Calculated properties

When Ga4Se3S [Cm] is calculated with rev-vdW-DF2, the volume of the unit cell is 772.0 Å³ and the number of atoms in the cell is 32. When Ga2AsSb [P3m1] is calculated with WC, the unit-cell volume is 104.6 Å³, the number of formula units Z is 1 and the volume per atom is 26.16 Å³. When InAgSe2 [R-3m, no. 166] is calculated with PET-MAD-S 1.6 (machine-learned potential), the cell volume (hexagonal axes) is 269.5 Å³ and the number of formula units Z is 3. When MgBaH4 [Cmcm, no. 63] is calculated with PBEsol, the volume of the unit cell is 308.7 Å³ and the number of atoms in the cell is 24.